First-principles data

We ran r2SCAN meta-GGA on GaEr [Cmcm] and found that its Er 5d partial density of states at the Fermi level per eV per Er atom is 0.76, its Ga 4s partial density of states at the Fermi level per eV per Ga atom is 0.008 and its Ga 4p partial density of states at the Fermi level per eV per Ga atom is 0.26.

We ran PBEsol+DMFT on CsCl-type PdMn (-1% (110) biaxial strain) (remark: not the ground state) and found that its largest persistent d-electron local moment in the paramagnet is 3.970 μB and its max. instantaneous d moment is 4.047 μB.